First-principles data

Within TM, CdMgTe₂ (space group P4/mmm) is found to have a unit cell volume of 106.1 Å³ and a number of formula units Z of 1.
Within DFT-PBEsol, MgPbCdSnTe₄ (space group P2/m) is found to have a cell volume V (8 atoms) of 235.4 Å³.
Zr₂Ru₃Ni (space group R3̄m) was studied in DFT-r2SCAN, where its unit cell volume (hexagonal axes) equals 282.5 Å³ and its number of formula units Z equals 3.
Within DFT-PBEsol, ZrNbRu₂ (space group Fm3̄m) is found to have a unit cell volume of 257.5 Å³ and a number of atoms in the cell of 16.
hexagonal diamond Si (space group P63/mmc) was studied in PET-OMat-S (machine-learned potential), where its unit cell volume equals 81.67 Å³ and its number of atoms in the cell equals 4.
Nb₃Mo₂C (space group P2₁/m) was studied in DFT-r2SCAN, where its unit cell volume (Z = 4) equals 367.2 Å³ and its volume per atom equals 15.30 Å³.
Within r2SCAN+D3(BJ)-ATM, Hg₃ZnSeTe₃ (space group R3m) is found to have a unit-cell volume (hexagonal axes) of 762.6 Å³, a number of formula units Z of 3 and a volume per atom of 31.78 Å³.
NbNiPt₂ (space group I4/mmm) was studied in r2SCAN+rVV10, where its volume of the unit cell (8 atoms) equals 115.1 Å³.
Dy₃BiO₃ (space group C2/m) was studied in DFT-r2SCAN, where its unit cell volume (Z = 4) equals 524.2 Å³ and its volume per atom equals 18.72 Å³.
Within r2SCAN+rVV10, Pb₂WO₅ (space group C2/m) is found to have a unit cell volume of 543.7 Å³, a number of formula units Z of 4 and a volume per atom of 16.99 Å³.
Within DFT-r2SCAN, Nb₂PtPd₃ (space group Pmm2) is found to have a conventional cell volume (6 atoms) of 93.94 Å³.
Within r2SCAN+rVV10, FePdSnGeS₄ (space group P1̄) is found to have a cell volume V (16 atoms) of 323.7 Å³ and a volume per atom of 20.23 Å³.